BaSrMnTe3 [Cmcm, #63] by r²SCAN+rVV10 -> magnitude of the Sr quadrupole coupling constant 8.08 MHz, highest nuclear quadrupole resonance frequency of strontium 1.28 MHz, V_zz(Mn) -2.40 ×10²¹ V/m², EFG asymmetry parameter η at the Mn site 0.60, magnitude of the Mn quadrupole coupling constant 19.1 MHz, highest nuclear quadrupole resonance frequency of manganese 5.40 MHz
V6NiPt [Pm-3, #200] by DFT (r2SCAN) -> computed band gap 0.00 eV
MgCd2Te3 [Cc, #9] by r²SCAN + SOC -> relaxation-time-normalized electrical conductivity of the undoped crystal along its most conductive axis at 900 K 0.00026 ×10¹⁸ per Ω m s, undoped electrical conductivity normalised by relaxation time τ (second principal axis, 900 K) 0.00026 ×10¹⁸ per Ω m s, undoped σ/τ along the least conducting axis at 900 K 0.00025 ×10¹⁸ per Ω m s
CsFe2Se3 [Cmcm, #63] by r²SCAN+rVV10 -> avg. Bader vol. (Cs) 36.8 Å3, avg. Bader vol. (Fe) 12.8 Å3, avg. Bader vol. (Se) 34.2 Å3